First-principles data

formula & space group & system & theory & λ & 300 K electron mean free path [nm] \\
\hline
fluorite-type CoSi2 & Fm-3m & +3% biaxial strain in the (110) plane & DFT (r2SCAN) & 0.517 & 8.409 \\